Simulation summary

At the Eliashberg theory (on r²SCAN's linear response, with PBEsol's spin-orbit correction) level, rhombohedral Hf3TiN4 (R-3m) shows a Sommerfeld coefficient γ in r2SCAN, with any correction for spin-orbit coupling of 11.29 mJ/(mol K²), a superconducting temperature by anisotropic Eliashberg theory in r2SCAN, with any correction for spin-orbit coupling of 12.3 K, an electron-phonon coupling λ of 0.86, a superconducting temperature by isotropic Eliashberg theory of 11.9 K, a spread of the superconducting gap over the Fermi surface in r2SCAN, with any correction for spin-orbit coupling of 39 % and a London penetration depth without defects in r2SCAN, with any correction for spin-orbit coupling of 39 nm.